When cubic MnSn in P2₁3 is calculated with HISS, the magnetization M is 2.07 μ_B/atom.
When tetragonal Mg₃AlN₃ in P4/mmm is calculated with DFT (r2SCAN), the cell volume per atom is 11.8 Å3/atom.
We ran r²SCAN + SOC on cubic La₂Pt₂O₇ in Fd-3m (remark: The undoped crystal's own electrons and holes change the coefficient by 10 μV/K or more up to 10¹⁹ per cm³ at 900 K, and the second set's often at heavier doping and lower temperature too. Those values, of which some even have their sign reversed, hang on the gap, and on giving electrons and holes the same relaxation time. r2SCAN usually makes a gap too narrow. HSE06 gives these bands a gap of 2.43 eV; The holes are so heavy that they may hop rather than move in bands, which the calculation assumes) and found that its intrinsic conductivity per unit relaxation time (σ/τ) at T = 600 K is 0.00023 ×10¹⁸ per Ω m s and its intrinsic conductivity per unit relaxation time (σ/τ) at T = 900 K is 0.015 ×10¹⁸ per Ω m s.
We ran r²SCAN+U+rVV10 on Ni-lizardite (Ni₃Si₂O₅(OH)₄) and found that its interlayer slip barrier per unit area is 2.50 meV/Å².
We ran hybrid DFT (HSE06) on the trigonal Ba₂SrO₃ (10-12) surface in P-3m1 (outermost layer Ba₂SrO₃, subsurface Ba₂SrO₃, from the bulk band edges) and found that its surface ionization potential (IP) is 4.20 eV.
We ran hybrid DFT (HSE06) on trigonal Ra₂SrSe₃ in P-3m1 and found that its calculated minimum vertical gap between the valence and conduction bands is 3.22 eV, its calculated energy gap including spin-orbit interaction is 2.80 eV and its calculated E_g^dir (with SOC) is 2.99 eV.
We ran r²SCAN+U on MnO2 in Fd-3m and found that its lattice vibrational free energy at 50 K is 83 meV atom⁻¹, its lattice vibrational free energy at 100 K is 82 meV atom⁻¹, its lattice vibrational free energy at 200 K is 77 meV atom⁻¹, its lattice vibrational free energy at 298 K is 67 meV atom⁻¹, its lattice vibrational free energy at 600 K is 3 meV atom⁻¹ and its lattice vibrational free energy at 1000 K is -136 meV atom⁻¹.
We ran DFT (r2SCAN) on defect chalcopyrite HgAl2Se4 in I-4 and found that its constant-volume specific heat (Cv, 298 K) is 0.281 kJ/(kg K).
When Si_{Hf}-V_{O} in hafnon (HfSiO₄) is calculated with hybrid DFT (HSE06), the μ_spin(q = +2) is 0 μB, the μ_spin(q = 0) is 0 μB, the μ_spin(q = -1) is 1 μB and the μ_spin(q = -2) is 0 μB.
We ran DFT (r2SCAN) on Pd7Cu4Au in P-3m1 and found that its unscreened Drude plasma frequency ħω_p is 3.91 eV, its smallest principal Drude plasma energy ħω_p is 3.55 eV, its localised surface plasmon Q factor (−ε_1/ε_2) for 633 nm light is 0.53, its solar absorptivity of the opaque material is 34 %, its luminous transmittance of a 10 nm thick film is 28 % and its hyperbolic window width is 0.00 eV.
We ran hybrid DFT (HSE06) on rhombohedral LiPb₂GaBr₆ in R3 and found that its calculated minimum vertical gap between the valence and conduction bands is 3.31 eV, its calculated energy gap including spin-orbit interaction is 2.23 eV and its calculated E_g^dir (with SOC) is 2.50 eV.
We ran DFT (r2SCAN) on CeIr2Si in I41/amd and found that its density of states at the Fermi level with spin-orbit coupling is 0.71 per eV per atom.
When Zn2Bi2O7 in C2/m is calculated with DFT (r2SCAN), the average Bi-site bond length (4 nearest neighbors) is 2.019 Å.
We ran DFT (r2SCAN) on pyrochlore Y₂Hf₂O₇ and found that its E_form is -3.83 eV per atom.
We ran r²SCAN+rVV10 with HSE06 band edges on Nb_{Mo} in hexagonal W₂MoSe₆ in P-6m2 and found that its ε(0/-1) − E_v is 0.11 eV and its E_c − ε(0/-1) is 1.42 eV.
We ran DFT (r2SCAN) on tetragonal FePd₂Au in P4/mmm and found that its Fe-site V_zz is 6.52 ×10²¹ V/m², its η_Q(Fe) is 0.38, its Pd-site V_zz is -5.97 ×10²¹ V/m², its η_Q(Pd) is 0.56, its unsigned quadrupole coupling constant (QCC) of Pd is 95.2 MHz and its highest pure quadrupole resonance frequency of palladium is 27.1 MHz.
When tetragonal MnNiIr₂ in P4/mmm is calculated with DFT (r2SCAN), the B_0 is 264 GPa.
When Hf3Co4Ge2Si2 in Immm is calculated with PBEsol+DMFT at 600 K with a fixed double counting, paramagnetic, the E_g (DMFT, paramagnetic) is 0.0 eV, the mass enhancement m*/m from DFT+DMFT is 1.33, the Sommerfeld constant per formula unit calculated within DMFT is 29.0 mJ/(mol K²), the largest unscreened (instantaneous) local moment along one axis within DMFT is 1.40 μB and the maximum persistent local magnetic moment along one axis in the paramagnetic state (DMFT) is 0.19 μB.
When neutral V_{Pd} in triclinic PdNF in P-1 (pure-element reservoirs, 36-atom supercell) is calculated with DFT (r2SCAN) (remark: doubtful: it relaxed to a cell whose proportions differ from the given one's by over 8%), the E_form is 0.83 eV.
When triclinic YbSi₂O₂N₂ in P1 is calculated with DFT (r2SCAN), the effective electron mass at 17° to the [110] direction is 0.59 m0, the effective electron mass at 12° to the [1−10] direction is 0.61 m0 and the electron effective mass m_e* at 15° from the (001) normal is 0.63 m0.
When F_{Se} in monoclinic Al₂Se₃ in Cc (Wyck. 4a, frac. coords. 0.14 0.42 0.36) is calculated with hybrid DFT (HSE06), the ε(+1/-1) − E_v is 2.09 eV and the E_c − ε(+1/-1) is 0.88 eV.
We ran r²SCAN+rVV10 on glassy SiO₂-P₂O₅-B₂O₃ (molar ratio 84.4:9.2:6.4) (remark: a learned potential made the glass) and found that its harmonic c_V at 100 K is 0.271 kJ/(kg K), its harmonic c_V at 150 K is 0.418 kJ/(kg K), its harmonic c_V at 200 K is 0.544 kJ/(kg K), its harmonic c_V at 250 K is 0.651 kJ/(kg K), its harmonic c_V at room temperature is 0.742 kJ/(kg K) and its harmonic c_V at 400 K is 0.884 kJ/(kg K).
We ran r²SCAN+U on tetragonal Mn₂MoO₆ in P4₂/mnm and found that its site-projected magnetic moment of Mn is 3.20 μB and its site-projected magnetic moment of Mo is 0.62 μB.
We ran r²SCAN+U on tetragonal CaCoF₄ in I4₁/a and found that its Ca-site V_zz is -0.29 ×10²¹ V/m², its η_Q(Ca) is 0.00, its unsigned quadrupole coupling constant (QCC) of Ca is 0.285 MHz, its highest pure quadrupole resonance frequency of calcium is 0.061 MHz, its Co-site V_zz is 2.07 ×10²¹ V/m² and its η_Q(Co) is 0.00.
When Ca2Mg5Si8O22(OH)2 in C2/m is calculated with r²SCAN0, the static relative permittivity is 6.3. As measured, Ca2Mg5Si8O22(OH)2 (C2/m) has a static permittivity of 8 (tremolite, 298 K).
When ErMoC2 in Pnma is calculated with DFT (r2SCAN), the C11 is 369 GPa, the C12 is 139 GPa, the C13 is 145 GPa, the C22 is 316 GPa, the C23 is 150 GPa and the C33 is 372 GPa.
We ran DFT (r2SCAN) on the monoclinic LaMg₃Rh (001) surface in P2₁/m (outermost layer Mg, subsurface 2 Mg) and found that its WF is 3.66 eV.
When trigonal Ti₂C in P-3m1 is calculated with DFT (PBEsol), the cell volume per atom is 12.9 Å3/atom.
We ran DFT (PBEsol) on orthorhombic Hf₂NbNi₆Ga₃ in Immm and found that its cell volume per atom is 13.3 Å3/atom.
When monoclinic Mg₂Ag₃Zn₂ in C2/m is calculated with DFT (r2SCAN), the hyperbolic window width is 0.00 eV and the mean imaginary part of the interband dielectric function from 800 to 2500 nm is 33.
We ran r²SCAN with HSE06 band edges on V_{O} in rhombohedral Li₇NbO₆ in R3 (on the 9b lattice site at 0.05, 0.68, 0.1) (remark: The perfect crystal gains by a distortion that a defect or a carrier set off in another calculation, so it is probably unstable at 0 K, and these numbers are for the undistorted form) and found that its ε(+2/+1) − E_v is 3.24 eV, its E_c − ε(+2/+1) is 2.12 eV, its ε(+1/0) − E_v is 4.10 eV, its E_c − ε(+1/0) is 1.26 eV, its ε(0/-1) − E_v is 4.71 eV and its E_c − ε(0/-1) is 0.65 eV.
We ran hybrid DFT (HSE06) on Ca_{Zr}-Sr_{Zr} in baddeleyite (ZrO₂) and found that its metastable ε(-3/-4) − E_v is 1.70 eV and its metastable E_c − ε(-3/-4) is 3.50 eV.